Simulation summary

Q: What does r2SCAN meta-GGA give for La$_3$In$_2$Ga [P$\bar{3}$m1]?
A: The bare Drude plasma energy is 3.27 eV, the energy of the lowest plasmon mode is 11.82 eV, the plasmonic figure of merit −ε′/ε″ at 633 nm is 0.10, the opaque-surface solar absorptance α$_{sol}$ is 38 %, the daylight transmittance of a 10 nm film is 20 % and the spectral extent of optical hyperbolicity is 0.00 eV.

Q: What does DFT (PBEsol) give for BaSrHgSn [F$\bar{4}$3m] (remark: doubtful: the gap is so narrow that the bands may be crossed or inverted)?
A: The calculated smallest valence-to-conduction band gap at the same k-point is 0.427 eV.

Task: estimate the r2SCAN+rVV10 result for RbAcVS$_4$ [P2$_1$/m].
Answer: effective electron mass at 6° to the [101] direction 12 m_e, effective electron mass at 10° to the [10$\bar{1}$] direction 18 m_e and electron m* (∥ b) 30 m_e

Q: What does r2SCAN meta-GGA give for Ca$_2$GaRuO$_6$ [P2$_1$/c]?
A: The bulk modulus B is 183 GPa.

Task: estimate the r2SCAN+U result for Ni$_2$MoO$_5$ [P$\bar{1}$].
Answer: ΔE$_f$ -1.5 eV atom⁻¹

Q: What does HSE06 hybrid DFT give for Tl3TiOF5 [P1]?
A: The a-axis lattice constant is 6.097 Å, the cell parameter along the b axis is 6.295 Å and the cell parameter along the c axis is 6.673 Å.

Task: estimate the SCAN+rVV10 result for zirconium(IV) selenide [P6$_3$mc].
Answer: volume per atom 26 A^3/atom

Task: estimate the HSE06 hybrid DFT result for iodic anhydride [P2$_1$/c].
Answer: electronic dielectric constant 4.32, refr. index 2.08, Δn 0.367, reflectance in the transparent region below the gap 0.123 and optical polarizability 13.8 Å³ per formula unit